Calculated properties

1. trigonal YRh3In2 (space group P-3m1): r2SCAN ε_2^inter(3 eV) 12, ε_2^inter(5 eV) 7.5